- tetragonal Mo₆VW (P4/mmm): PBEsol with spin–orbit coupling temperature coefficient of resistivity at room temperature 0.39 % per K, ρ(77 K) 0.70 uOhm cm, electrical resistivity ρ at room temperature of a 8 nm wire oriented along the most favourable of the three axes 18 uOhm cm, current-weighted average electron MFP ⟨ℓ⟩ at room temperature 14 nm, Drude relaxation time at room temperature 15 fs, κe (Wiedemann–Franz, 300 K) 100 W/(m K)
- Heusler Cu₂InTi (Fm-3m): DFT-r2SCAN temperature coefficient of resistivity at room temperature 0.36 % per K, ρ(77 K) 3.1 uOhm cm, electrical resistivity ρ at room temperature of a 8 nm wire oriented along the most favourable of the three axes 29 uOhm cm, current-weighted average electron MFP ⟨ℓ⟩ at room temperature 7.0 nm, Drude relaxation time at room temperature 13 fs, κe (Wiedemann–Franz, 300 K) 40 W/(m K)
- orthorhombic CPRu₂Tb (Cmcm): DFT-r2SCAN temperature coefficient of resistivity at room temperature 0.40 % per K, ρ(77 K) 3.6 uOhm cm, electrical resistivity ρ at room temperature of a 8 nm wire oriented along the most favourable of the three axes 33 uOhm cm, current-weighted average electron MFP ⟨ℓ⟩ at room temperature 7.7 nm, Drude relaxation time at room temperature 15 fs, κe (Wiedemann–Franz, 300 K) 24 W/(m K)
- Mg3RhAu2In3 (P-62m): DFT-r2SCAN temperature coefficient of resistivity at room temperature 0.35 % per K, ρ(77 K) 2.9 uOhm cm, electrical resistivity ρ at room temperature of a 8 nm wire oriented along the most favourable of the three axes 27 uOhm cm, current-weighted average electron MFP ⟨ℓ⟩ at room temperature 14 nm, Drude relaxation time at room temperature 13 fs, κe (Wiedemann–Franz, 300 K) 51 W/(m K)